DFT results

| crystal | space group | theory | softest optical mode frequency at q = 0 (negative if unstable) [cm-1] |
|---|---|---|---|
| Cu2 Hg1 Se1 Sn1 Te3 | Cm | PBEsol | 35.16 |
| foordite tin niobate | - | r²SCAN | 49.17 |
| Ge1 In1 Te2 | R-3m | rev-vdW-DF2 | 52.43 |
| Cl6 Cs1 Mn1 Sc1 | P312 | PBEsol | 46.02 |